Computed values

Compound & Symmetry & System & Theory & Remark & Result \\
\hline
BaCuScS3 & Cmcm & - & a photodiode's simulation (drift-diffusion, with HSE06's gap and AMSET on r2SCAN's bands) & - & photodiode cut-off frequency 1.40 GHz; bandwidth-efficiency product 1.40 GHz; photodiode saturation current density 133.9 A/cm²; quantum efficiency at a wavelength of 248 nm 100 % \\
MoAlSb & I4mm & (100) surface, 6.9 Å film & GGA-PBEsol & - & surface energy per unit area 2.1 J m⁻² \\
Ir₄Mn & #87 & double counting: fixed, kelvin: 600 & r2SCAN+DMFT at 600 K with a fixed double counting, paramagnetic & - & PM-state E_gap (DMFT) 0.0 eV; largest long-time local moment (z component, paramagnetic DMFT) 2.20 μB; largest instantaneous local magnetic moment along one axis from DMFT 2.84 μB \\
HfScCuSe₄ & #74 & holes & r2SCAN with spin–orbit coupling & The undoped crystal's own electrons and holes change the coefficient by 10 μV/K or more up to 10¹⁹ per cm³ at 300 K, up to 10²⁰ at 600 K and up to 10²⁰ at 900 K, and the second set's often at heavier doping and lower temperature too. Those values, of which some even have their sign reversed, hang on the gap, and on giving electrons and holes the same relaxation time. r2SCAN usually makes a gap too narrow. HSE06 gives these bands a gap of 0.47 eV & S (900 K, doping 1e+18 cm⁻³) 2 μV K⁻¹; S (900 K, doping 1e+19 cm⁻³) 22 μV K⁻¹; S (900 K, doping 1e+20 cm⁻³) 147 μV K⁻¹; S (900 K, doping 1e+21 cm⁻³) 107 μV K⁻¹ \\
Ga₂Cu₃ScO₆ & #164 & - & r²SCAN & - & lowest optical-branch frequency at the BZ center (negative for an imaginary mode) 40.71 1/cm \\
CuC₁₀N₂H₆Br₆ & #2 & - & r2SCAN+rVV10 & - & hole mass along an axis tilted 18° from [11−1] 19 m₀; hole mass along an axis tilted 16° from [101] 25 m₀; hole effective mass at 22° from the normal to the ac plane 40 m₀ \\
CoK₆F₈ & #166 & - & r2SCAN+U & - & magnetization 0.12 T \\
Fe₈Nb₃Zr & #164 & - & r2SCAN+DMFT at 600 K with a fixed double counting & - & relative DMFT spectral weight of the magnetic ions at the poorer gap edge (taken as 0 for no gap or a gap set by a wide band) 0.00 % \\